Calculated properties

Crystal, Symmetry, System, Functional, Remark, Result
CaAg5Ga2, Immm, -, r²SCAN, -, real part of the dielectric constant at a wavelength of 633 nm -17; imaginary part of the dielectric function at 633 nm 12
Ag2CuRhO4, #10, -, r2SCAN+U, -, Ag 4d projected DOS at the Fermi level (states/eV per Ag atom) 0.066; Cu 3d projected DOS at the Fermi level (states/eV per Cu atom) 0.10; Rh 4d projected DOS at the Fermi level (states/eV per Rh atom) 1.28; O 2p projected DOS at the Fermi level (states/eV per O atom) 0.29
YScRu2, #225, -, r²SCAN, -, average QTAIM charge of Y 1.47 e; average QTAIM charge of Sc 1.50 e; average QTAIM charge of Ru -1.48 e
MgGa2SnAs4, #121, "Ge_{Ga}, 1 in every 8 substituted", r2SCAN+D3(BJ), doubtful: it includes the strain energy of another functional's geometry, substitution energy E_sub 1.42 eV